We ran r²SCAN+D3 on amorphous Ge$_{16}$As$_{36}$Te$_{10.6}$Se$_{37.4}$ (at.%) (remark: a learned potential made the glass) and found that its calculated energy gap excluding band tails is 1.428 eV.
We ran DFT-HSE06 on amorphous Ge20Sb11Te35.9Se33.1 (remark: a learned potential made the glass) and found that its calculated energy gap excluding band tails is 1.656 eV.
We ran r²SCAN+D3 on amorphous Ge$_{14}$As$_{7}$Se$_{18.2}$S$_{60.8}$ (at.%) (remark: a learned potential made the glass) and found that its calculated energy gap excluding band tails is 2.236 eV.